crystal; space group; case; functional; remark; result
Cs₂CdV₂O₆Cl₂; #8; -; r²SCAN; signs depend on the cell's orientation; "Pockels coefficient (r51) 2.30 pm/V; Pockels coefficient (r13) 2.28 pm/V; Pockels coefficient (r33) 1.64 pm/V; Pockels coefficient (r21) 1.16 pm/V; Pockels coefficient (r42) 0.99 pm/V; Pockels coefficient (r62) 0.98 pm/V"
CoNiIrGa; #216; -; r²SCAN; -; net magnetic moment 0.67 μB per atom
CdMg3S2Te2; Pm; -; r²SCAN; -; volume 28.5 Å³ per atom
Ni₃Ga; #139; -; r²SCAN; -; "mean Bader charge (Ni) -0.14 e; mean Bader charge (Ga) 0.41 e"
RbLuMnSe3; Cmcm; -; r2SCAN+rVV10; -; "mean Bader charge (Rb) 0.82 e; mean Bader charge (Lu) 1.91 e; mean Bader charge (Mn) 1.02 e; mean Bader charge (Se) -1.25 e"
CaYAuTe₃; #62; -; HSE; -; "theoretical least direct gap 1.31 eV; theoretical band gap with spin-orbit coupling 1.10 eV; theoretical least direct gap with spin-orbit coupling 1.16 eV"
(110)-oriented half-Heusler MgPdSb surface; #216; 15.5 Å thick film; r²SCAN; -; work function 4.44 eV
CaS(100) [Fm3̄m] on top of Ca₂ZnN₂(001) [I4/mmm]; -; -; r2SCAN+rVV10; -; "work of separation 0.514 J/m²; shortest distance across 2.46 Å; interface dipole 0.603 eV"
Ti₂MoAl₂; #12; -; HSE; -; theoretical band gap 0.00 eV
Y₃Ag₄InO₈; #166; -; MACE-MPA-0 (machine-learned potential); -; lowest optical phonon at the zone centre (negative if imaginary) 14.41 cm⁻¹
Mg₂FeNbO₆; #146; -; r2SCAN+U; -; elastic constant (C15) 1.5 GPa
(101̄)-oriented RbCuZrTe₃ surface; #11; -; r2SCAN+rVV10; -; surface ionization energy 1.61 eV
WRu₃; #44; uniaxial [001] strain of -4.5%; r²SCAN; -; "lattice constant a 2.800 Å; lattice constant b 8.757 Å; lattice constant c 4.528 Å; density 14.57 g/cm³; mean distance to the nearest neighbour 2.658 Å; shortest distance from Ru to its first shell of neighbours 2.654 Å"
BeGeN2; Pna21; -; r²SCAN; -; mean longitudinal polar phonon 107 meV
Y₅ScN₆; #12; electrons in the conduction band; HSE06 with spin–orbit coupling; -; "Seebeck coefficient at 300 K (doping 1e+18 per cm³) -444 μV/K; Seebeck coefficient at 300 K (doping 1e+19 per cm³) -251 μV/K; Seebeck coefficient at 300 K (doping 1e+20 per cm³) -90 μV/K; Seebeck coefficient at 300 K (doping 1e+21 per cm³) -21 μV/K"
Al₄Cr₂O₉; #165; T = 600 K; r2SCAN+U; -; "frequency below which heat is carried in 100 nm grains (50%) 145 cm-1; frequency below which heat is carried in 100 nm grains (90%) 355 cm-1"